1. La<sub>3</sub>Ag<sub>4</sub>In<sub>4</sub> intermetallic (No. 71): r2SCAN ⟨V<sub>Bader</sub>⟩(La) 25.1 Å3, ⟨V<sub>Bader</sub>⟩(Ag) 26.0 Å3, ⟨V<sub>Bader</sub>⟩(In) 24.8 Å3
2. a-C<sub>90</sub>B<sub>5</sub>N<sub>5</sub> (mass density 3.092 g cm⁻³): r2SCAN+rVV10 (remark: a learned potential made the glass; this method failed its lab check; its conductivities tend to be low) harmonic Allen-Feldman heat conductivity at 300 K 2.22 W/m-K, α(300 K) 1.08 mm²/s
3. Pd7AgTe2 (I4/mmm): r2SCAN ⟨V<sub>Bader</sub>⟩(Pd) 17.5 Å3, ⟨V<sub>Bader</sub>⟩(Ag) 15.4 Å3, ⟨V<sub>Bader</sub>⟩(Te) 21.1 Å3
4. Sc<sub>4</sub>Cu<sub>3</sub>Au<sub>2</sub> intermetallic (No. 12): r2SCAN Fermi-level DOS including spin-orbit effects 0.57 per eV per atom
5. Ti<sub>2</sub>MnPt intermetallic (No. 123): r2SCAN ⟨V<sub>Bader</sub>⟩(Ti) 9.6 Å3, ⟨V<sub>Bader</sub>⟩(Mn) 16.1 Å3, ⟨V<sub>Bader</sub>⟩(Pt) 21.7 Å3
6. CuAsBr (No. 166): r2SCAN+rVV10 volume-normalized absorption cross section of a small nanosphere in water (400–700 nm) 8.7 μm²/μm³, volume-normalized absorption cross section of a small nanosphere in water (700–1350 nm) 4.4 μm²/μm³
7. BaTiIrGa intermetallic (No. 216): PBEsol formation energy per atom 0.12 eV per atom
8. calcium lanthanum selenide (CaLa<sub>2</sub>Se<sub>3</sub>) (No. 164), (10-12) surface plane, terminated by CaLa<sub>2</sub>Se<sub>3</sub> over CaLa<sub>2</sub>Se<sub>3</sub>: r2SCAN+rVV10 average surface stress (f<sub>xx</sub> + f<sub>yy</sub>)/2 (positive in tension) 1.1 N/m
9. Al<sub>5</sub>P<sub>3</sub>As<sub>2</sub> (No. 160): PBEsol formation energy per atom -0.51 eV per atom
10. potassium silver barium chloride (KAgBaCl<sub>4</sub>) (No. 11): r2SCAN+rVV10 shifted to the HSE06 gap photon energy hν at the 1 per micron onset of direct absorption 4.99 eV, computed onset–gap separation (E<sub>onset</sub> − E<sub>gap</sub>) 0.34 eV, photon energy hν at the 10 per micron onset of direct absorption 6.10 eV, direct absorption coefficient at 589 nm 0.00 per μm, ideal solar cell efficiency for a 0.5 μm thick absorber with direct absorption only 0.0 %
11. Mg2PN3 (Cmc21), neutral Mg vacancy, Mg-rich: r2SCAN formation energy without structural relaxation 6.93 eV
12. Cu<sub>2</sub>OSe (No. 63): r2SCAN N_3d(E<sub>F</sub>) of Cu in states/(eV·Cu atom) 0.38, N_2p(E<sub>F</sub>) of O in states/(eV·O atom) 0.28, N_4p(E<sub>F</sub>) of Se in states/(eV·Se atom) 0.58